{"formula": "NaTl2PaS4", "sg": "P2/m", "xc": "r2SCAN+rVV10", "unit-cell volume (8 atoms) [Å³]": 207.3}
{"formula": "InPt", "sg": "#191", "xc": "DFT (PBE)", "unit-cell volume (6 atoms) [Å³]": 126.8, "volume per atom [Å³]": 21.14}
{"formula": "RuMgBi2O6", "sg": "#14", "xc": "DFT (r2SCAN)", "unit-cell volume [Å³]": 248.6, "number of atoms in the cell": 20}
{"formula": "Ba5(BO3)3Br", "sg": "P63", "xc": "r2SCAN+rVV10", "unit-cell volume [Å³]": 651.2, "number of atoms in the cell": 36}
{"formula": "Cl2O", "sg": "#141", "xc": "r2SCAN+D4", "unit-cell volume (24 atoms) [Å³]": 521.0}
{"formula": "HfTi3O8", "sg": "Cm", "xc": "PET-OMAD-S (machine-learned potential)", "unit-cell volume [Å³]": 298.6, "number of formula units Z": 2, "volume per atom [Å³]": 12.44}
{"formula": "C6H10O3", "sg": "#145", "xc": "HSE06+D3(BJ)", "unit-cell volume (Z = 3) [Å³]": 488.3, "volume per atom [Å³]": 8.566}
{"formula": "ScGa3O6", "sg": "#148", "xc": "DFT-LDA", "unit-cell volume (hexagonal axes) [Å³]": 616.4, "number of atoms in the cell": 60, "volume per atom [Å³]": 10.27}